According to r2SCAN+rVV10, SrCr4Se8 [R-3m, no. 166] has a rms displacement at 298 K (Sr, c) of 0.101 Å, a rms displacement at 298 K (Sr, perpendicular to c) of 0.140 Å, a rms displacement at 298 K (Cr, c) of 0.122 Å, a rms displacement at 298 K (Cr, perpendicular to c) of 0.100 Å, a rms displacement at 298 K (Se, c) of 0.119 Å and a rms displacement at 298 K (Se, perpendicular to c) of 0.101 Å.

According to DFT (r2SCAN), LaRhIrSnP [P4/nmm, no. 129] has a permittivity at 633 nm (ε1) of 1.0 and a permittivity at 633 nm (ε2) of 15.

According to r2SCAN+SOC, LaZnAl [Imm2, no. 44] ((001)-plane biaxial strain: +2%, cell clamped out of plane) has a density of states within about 0.2 eV of the Fermi level of 0.432 states/eV per atom, an energy relative to the unstrained cell of 8.159 meV/atom and a mean in-plane stress, positive in tension of 2.732 GPa.

At the r2SCAN+rVV10 level, Ga2HfCl4F2 [C2/m, no. 12] shows a mean electron effective mass of 1.90 m_e.

At the DFT (r2SCAN) level, CaLaAgIn [F-43m, no. 216] shows an electrons per atom (filled shells, La 5d) of 2.4, a band centre from the Fermi level (filled shells, La 5d) of -1.68 eV, an electrons per atom (filled shells, La 4f) of 0.1, a band centre from the Fermi level (filled shells, La 4f) of -1.10 eV, an electrons per atom (filled shells, Ag 4d) of 9.8 and a band centre from the Fermi level (filled shells, Ag 4d) of -4.68 eV.

According to r2SCAN+SOC, Cd substituting for Ca in CaFePN [P4/nmm] (1 in 8) (remark: doubtful: it includes the strain energy of another functional's geometry) has a substitution energy of 3.9 eV.

According to HLE16, Hg2ZnSSe2 [Imm2, no. 44] (remark: doubtful) has a hole mass (harmonic mean over directions) of 0.273 m_e.

According to r2SCAN with spin–orbit coupling, SrPd [Cmcm, no. 63] (remark: The undoped crystal's own electrons and holes change the coefficient by 10 μV/K or more up to 10²¹ per cm³ at 300 K, up to 10²¹ at 600 K and up to 10²¹ at 900 K, and the second set's often at heavier doping and lower temperature too. Those values, of which some even have their sign reversed, hang on the overlap, and on giving electrons and holes the same relaxation time) has a undoped conductivity over relaxation time (c, 300 K) of 80 ×10¹⁸ per Ω m s, a undoped conductivity over relaxation time (c, 600 K) of 120 ×10¹⁸ per Ω m s and a undoped conductivity over relaxation time (c, 900 K) of 150 ×10¹⁸ per Ω m s.